DFT results

Y2Ga2Te (space group R-3m); r2SCAN meta-GGA; λep: 0.12; partial λ of the lowest three phonon branches relative to λ_tot: 16 %; Tc: 0.00 K; superconducting critical temperature Tc (anisotropic calculation): 0.00 K; Sommerfeld constant γ including the electron-phonon factor (1 + λ): 2.0 mJ/(K² mol of formula units); spin-summed density of states at the Fermi energy: 0.15 per eV per atom
YAgSb2 (space group P4/nmm); PBEsol+SOC; λep: 0.32; partial λ of the lowest three phonon branches relative to λ_tot: 16 %; Tc: 0.00 K; superconducting critical temperature Tc (anisotropic calculation): 0.00 K; Sommerfeld constant γ including the electron-phonon factor (1 + λ): 3.7 mJ/(K² mol of formula units); spin-summed density of states at the Fermi energy: 0.29 per eV per atom
ScAu3 (space group Pmmn, no. 59); PBEsol+SOC; λep: 0.28; partial λ of the lowest three phonon branches relative to λ_tot: 27 %; Tc: 0.00 K; superconducting critical temperature Tc (anisotropic calculation): 0.00 K; Sommerfeld constant γ including the electron-phonon factor (1 + λ): 4.7 mJ/(K² mol of formula units); spin-summed density of states at the Fermi energy: 0.39 per eV per atom
NbGa2Al (space group I-4m2, no. 119); r2SCAN meta-GGA; λep: 0.08; partial λ of the lowest three phonon branches relative to λ_tot: 19 %; Tc: 0.00 K; superconducting critical temperature Tc (anisotropic calculation): 0.00 K; Sommerfeld constant γ including the electron-phonon factor (1 + λ): 1.3 mJ/(K² mol of formula units); spin-summed density of states at the Fermi energy: 0.13 per eV per atom
LaMgAg (space group P-62m, no. 189); r2SCAN meta-GGA; λep: 0.67; partial λ of the lowest three phonon branches relative to λ_tot: 28 %; Tc: 2.1 K; superconducting critical temperature Tc (anisotropic calculation): 2.2 K; McMillan superconducting critical temperature: 2.4 K; Allen-Dynes superconducting critical temperature: 2.4 K
ZrTe4 (space group P4/mcc, no. 124); PBEsol+SOC; λep: 0.28; partial λ of the lowest three phonon branches relative to λ_tot: 26 %; Tc: 0.00 K; superconducting critical temperature Tc (anisotropic calculation): 0.00 K; Sommerfeld constant γ including the electron-phonon factor (1 + λ): 4.6 mJ/(K² mol of formula units); spin-summed density of states at the Fermi energy: 0.31 per eV per atom
Ti2S (space group Pnnm, no. 58); DFT (PBEsol); λep: 0.35; partial λ of the lowest three phonon branches relative to λ_tot: 7 %; Tc: 0.14 K; superconducting critical temperature Tc (anisotropic calculation): 0.14 K; McMillan superconducting critical temperature: 0.16 K; Allen-Dynes superconducting critical temperature: 0.16 K
CaAuBi (space group F-43m, no. 216); r2SCAN meta-GGA; λep: 0.09; partial λ of the lowest three phonon branches relative to λ_tot: 31 %; Tc: 0.00 K; superconducting critical temperature Tc (anisotropic calculation): 0.00 K; Sommerfeld constant γ including the electron-phonon factor (1 + λ): 0.77 mJ/(K² mol of formula units); spin-summed density of states at the Fermi energy: 0.10 per eV per atom
omega-hafnium metal; PBEsol+SOC; λep: 0.42; partial λ of the lowest three phonon branches relative to λ_tot: 41 %; Tc: 0.30 K; superconducting critical temperature Tc (anisotropic calculation): 0.33 K; McMillan superconducting critical temperature: 0.34 K; Allen-Dynes superconducting critical temperature: 0.35 K [experiment: Hf (P63/mmc): electron–phonon coupling constant 0.34 (by McMillan's formula, from Tc and Debye temperature, mu* = 0.13), superconducting temperature 0.13 K (crystalline element)]
PtCu3 (space group Pm-3m, no. 221); PBEsol+SOC; λep: 0.17; partial λ of the lowest three phonon branches relative to λ_tot: 49 %; Tc: 0.00 K; superconducting critical temperature Tc (anisotropic calculation): 0.00 K; Sommerfeld constant γ including the electron-phonon factor (1 + λ): 6.1 mJ/(K² mol of formula units); spin-summed density of states at the Fermi energy: 0.55 per eV per atom
Ba5Ga5Sn (space group P-6m2); PBEsol+SOC; λep: 0.49; partial λ of the lowest three phonon branches relative to λ_tot: 23 %; Tc: 0.51 K; superconducting critical temperature Tc (anisotropic calculation): 0.56 K; McMillan superconducting critical temperature: 0.59 K; Allen-Dynes superconducting critical temperature: 0.60 K
Ti4N3 (space group R-3m, no. 166); r2SCAN meta-GGA; λep: 0.50; partial λ of the lowest three phonon branches relative to λ_tot: 28 %; Tc: 2.7 K; superconducting critical temperature Tc (anisotropic calculation): 3.1 K; McMillan superconducting critical temperature: 3.1 K; Allen-Dynes superconducting critical temperature: 3.2 K